monoclinic CrNiSe$_{2}$ (space group P2$_{1}$/c) / r²SCAN+rVV10 / E_above_hull 153 meV atom⁻¹ / cohesive energy 3.98 eV per atom / total DOS at the Fermi energy 0.16 per eV per atom / band value of the electronic specific heat coefficient 1.48 mJ/(mol K²) / density 5.87 g/cm^3
Zr3Pd12In (space group P4/mmm) / r²SCAN / E_above_hull 0.0 meV atom⁻¹ / cohesive energy 5.07 eV per atom / total DOS at the Fermi energy 0.15 per eV per atom / band value of the electronic specific heat coefficient 5.6 mJ/(mol K²) / density 10.82 g/cm^3
Y6FeAl2 (space group P-62m) / r²SCAN / E_above_hull 59 meV atom⁻¹ / cohesive energy 4.23 eV per atom / total DOS at the Fermi energy 0.70 per eV per atom / band value of the electronic specific heat coefficient 14.85 mJ/(mol K²) / density 4.40 g/cm^3
monoclinic Ti$_{6}$C$_{3}$O$_{2}$ (space group C2/m) / r²SCAN / E_above_hull 0.0 meV atom⁻¹ / cohesive energy 6.83 eV per atom / total DOS at the Fermi energy 0.31 per eV per atom / band value of the electronic specific heat coefficient 7.9 mJ/(mol K²) / density 4.98 g/cm^3
cubic Cr$_{4}$CdCuS$_{8}$ (space group F-43m) / r²SCAN / E_above_hull 24 meV atom⁻¹ / cohesive energy 3.97 eV per atom / total DOS at the Fermi energy 0.41 per eV per atom / band value of the electronic specific heat coefficient 13.3 mJ/(mol K²) / density 4.16 g/cm^3
rhombohedral In$_{2}$Au$_{4}$ScLa (space group R-3m) / r²SCAN / E_above_hull 36 meV atom⁻¹ / cohesive energy 4.03 eV per atom / total DOS at the Fermi energy 0.49 per eV per atom / band value of the electronic specific heat coefficient 9.20 mJ/(mol K²) / density 11.64 g/cm^3 / E$_{form}$ (SOC) -0.740 eV per atom
CuAuGa (space group P42/mmc) / r²SCAN / E_above_hull 79 meV atom⁻¹ / cohesive energy 3.46 eV per atom / total DOS at the Fermi energy 0.28 per eV per atom / band value of the electronic specific heat coefficient 1.95 mJ/(mol K²) / density 10.65 g/cm^3 / E$_{form}$ (SOC) -0.080 eV per atom
Ag5AuSn2 (space group Pbam) / r²SCAN / E_above_hull 56 meV atom⁻¹ / cohesive energy 3.02 eV per atom / total DOS at the Fermi energy 0.33 per eV per atom / band value of the electronic specific heat coefficient 6.16 mJ/(mol K²) / density 10.71 g/cm^3 / E$_{form}$ (SOC) 0.022 eV per atom
trigonal Ti$_{4}$Ge$_{2}$CN (space group P-3m1) / r²SCAN / E_above_hull 14 meV atom⁻¹ / cohesive energy 5.95 eV per atom / total DOS at the Fermi energy 0.40 per eV per atom / band value of the electronic specific heat coefficient 7.60 mJ/(mol K²) / density 5.79 g/cm^3
monoclinic PtPd$_{6}$Fe$_{2}$ (space group P2$_{1}$/c) / r²SCAN / E_above_hull 67 meV atom⁻¹ / cohesive energy 4.51 eV per atom / total DOS at the Fermi energy 0.56 per eV per atom / band value of the electronic specific heat coefficient 11.97 mJ/(mol K²) / density 11.87 g/cm^3 / E$_{form}$ (SOC) -0.105 eV per atom
MgZrBi (space group P4/nmm) / r²SCAN / E_above_hull 0.0 meV atom⁻¹ / cohesive energy 3.67 eV per atom / total DOS at the Fermi energy 0.24 per eV per atom / band value of the electronic specific heat coefficient 1.71 mJ/(mol K²) / density 7.35 g/cm^3 / E$_{form}$ (SOC) -0.409 eV per atom
cubic SnTi$_{3}$ (space group Pm-3n) / r²SCAN / E_above_hull 0.0 meV atom⁻¹ / cohesive energy 4.67 eV per atom / total DOS at the Fermi energy 0.61 per eV per atom / band value of the electronic specific heat coefficient 5.72 mJ/(mol K²) / density 5.95 g/cm^3 / E$_{form}$ (SOC) -0.344 eV per atom [measured: SnTi3 (P63/mmc): density = 6 g/cm³]
tetragonal SnZn$_{3}$Au$_{4}$Sr$_{2}$ (space group P-4m2) / r²SCAN / E_above_hull 27 meV atom⁻¹ / cohesive energy 3.06 eV per atom / total DOS at the Fermi energy 0.35 per eV per atom / band value of the electronic specific heat coefficient 8.2 mJ/(mol K²) / density 9.60 g/cm^3 / E$_{form}$ (SOC) -0.574 eV per atom
orthorhombic Ga$_{5}$RhLa$_{2}$ (space group Cmcm) / r²SCAN / E_above_hull 120 meV atom⁻¹ / cohesive energy 4.14 eV per atom / total DOS at the Fermi energy 0.33 per eV per atom / band value of the electronic specific heat coefficient 6.24 mJ/(mol K²) / density 7.23 g/cm^3
hexagonal AuScGe (space group P-6m2) / r²SCAN / E_above_hull 17 meV atom⁻¹ / cohesive energy 4.55 eV per atom / total DOS at the Fermi energy 0.13 per eV per atom / band value of the electronic specific heat coefficient 0.93 mJ/(mol K²) / density 9.36 g/cm^3 / E$_{form}$ (SOC) -0.795 eV per atom
GdMnSi (space group P4/nmm) / r²SCAN / E_above_hull 0.0 meV atom⁻¹ / cohesive energy 4.63 eV per atom / total DOS at the Fermi energy 0.37 per eV per atom / band value of the electronic specific heat coefficient 2.64 mJ/(mol K²) / density 6.74 g/cm^3
tetragonal CuTiSiP (space group P4/nmm) / r²SCAN / E_above_hull 70 meV atom⁻¹ / cohesive energy 4.77 eV per atom / total DOS at the Fermi energy 0.22 per eV per atom / band value of the electronic specific heat coefficient 2.04 mJ/(mol K²) / density 5.20 g/cm^3
Mg14HfBi (space group P-6m2) / r²SCAN / E_above_hull 78 meV atom⁻¹ / cohesive energy 2.02 eV per atom / total DOS at the Fermi energy 0.51 per eV per atom / band value of the electronic specific heat coefficient 19.2 mJ/(mol K²) / density 3.32 g/cm^3 / E$_{form}$ (SOC) 0.024 eV per atom
orthorhombic In$_{11}$Mg$_{3}$ (space group Immm) / r²SCAN / E_above_hull 64 meV atom⁻¹ / cohesive energy 2.26 eV per atom / total DOS at the Fermi energy 0.39 per eV per atom / band value of the electronic specific heat coefficient 13.0 mJ/(mol K²) / density 6.13 g/cm^3
La9Al3O2 (space group P-3m1) / r²SCAN / E_above_hull 78 meV atom⁻¹ / cohesive energy 4.74 eV per atom / total DOS at the Fermi energy 0.66 per eV per atom / band value of the electronic specific heat coefficient 21.8 mJ/(mol K²) / density 5.85 g/cm^3
cubic AuV$_{6}$Si (space group Pm-3) / r²SCAN / E_above_hull 32 meV atom⁻¹ / cohesive energy 4.80 eV per atom / total DOS at the Fermi energy 0.84 per eV per atom / band value of the electronic specific heat coefficient 15.76 mJ/(mol K²) / density 8.13 g/cm^3 / E$_{form}$ (SOC) -0.305 eV per atom
orthorhombic Rh$_{6}$TiSc$_{5}$ (space group Cmmm) / r²SCAN / E_above_hull 13 meV atom⁻¹ / cohesive energy 5.81 eV per atom / total DOS at the Fermi energy 0.51 per eV per atom / band value of the electronic specific heat coefficient 14.5 mJ/(mol K²) / density 7.57 g/cm^3
Zr10Ir3Pt3 (space group P-62m) / r²SCAN / E_above_hull 29 meV atom⁻¹ / cohesive energy 6.81 eV per atom / total DOS at the Fermi energy 0.94 per eV per atom / band value of the electronic specific heat coefficient 35.5 mJ/(mol K²) / density 10.99 g/cm^3 / E$_{form}$ (SOC) -0.865 eV per atom
Au3Al (space group C2/m) / r²SCAN / E_above_hull 38 meV atom⁻¹ / cohesive energy 3.68 eV per atom / total DOS at the Fermi energy 0.25 per eV per atom / band value of the electronic specific heat coefficient 2.40 mJ/(mol K²) / density 15.15 g/cm^3 / E$_{form}$ (SOC) -0.227 eV per atom
TaIrB (space group Pmma) / r²SCAN / E_above_hull 95 meV atom⁻¹ / cohesive energy 7.77 eV per atom / total DOS at the Fermi energy 0.33 per eV per atom / band value of the electronic specific heat coefficient 2.34 mJ/(mol K²) / density 17.12 g/cm^3 / E$_{form}$ (SOC) -0.684 eV per atom
Ba4Sr3 (space group I4/mmm) / r²SCAN / E_above_hull 0.0 meV atom⁻¹ / cohesive energy 1.95 eV per atom / total DOS at the Fermi energy 0.63 per eV per atom / band value of the electronic specific heat coefficient 10.36 mJ/(mol K²) / density 3.07 g/cm^3
tetragonal Au$_{4}$Sr$_{2}$GeSi$_{3}$ (space group P-4m2) / r²SCAN / E_above_hull 36 meV atom⁻¹ / cohesive energy 4.02 eV per atom / total DOS at the Fermi energy 0.35 per eV per atom / band value of the electronic specific heat coefficient 8.3 mJ/(mol K²) / density 9.13 g/cm^3 / E$_{form}$ (SOC) -0.526 eV per atom
monoclinic Au$_{2}$PdNiBa$_{8}$ (space group P2/m) / r²SCAN / E_above_hull 27 meV atom⁻¹ / cohesive energy 3.03 eV per atom / total DOS at the Fermi energy 0.55 per eV per atom / band value of the electronic specific heat coefficient 15.5 mJ/(mol K²) / density 4.96 g/cm^3 / E$_{form}$ (SOC) -0.373 eV per atom
tetragonal BiSn$_{4}$Ba$_{3}$ (space group I4/mcm) / r²SCAN / E_above_hull 25 meV atom⁻¹ / cohesive energy 3.45 eV per atom / total DOS at the Fermi energy 0.58 per eV per atom / band value of the electronic specific heat coefficient 10.96 mJ/(mol K²) / density 6.27 g/cm^3 / E$_{form}$ (SOC) -0.787 eV per atom
Sr8AlRh3O16 (space group I-42m) / r²SCAN / E_above_hull 0.0 meV atom⁻¹ / cohesive energy 5.27 eV per atom / total DOS at the Fermi energy 0.38 per eV per atom / band value of the electronic specific heat coefficient 25.2 mJ/(mol K²) / density 5.71 g/cm^3
tetragonal Sn$_{4}$Au$_{3}$PtSr$_{2}$ (space group P-4m2) / r²SCAN / E_above_hull 35 meV atom⁻¹ / cohesive energy 3.89 eV per atom / total DOS at the Fermi energy 0.44 per eV per atom / band value of the electronic specific heat coefficient 10.3 mJ/(mol K²) / density 9.64 g/cm^3 / E$_{form}$ (SOC) -0.632 eV per atom
hexagonal Al$_{3}$FeHf$_{2}$ (space group P6$_{3}$/mmc) / r²SCAN / E_above_hull 0.0 meV atom⁻¹ / cohesive energy 5.16 eV per atom / total DOS at the Fermi energy 0.55 per eV per atom / band value of the electronic specific heat coefficient 7.74 mJ/(mol K²) / density 8.32 g/cm^3 / E$_{form}$ (SOC) -0.468 eV per atom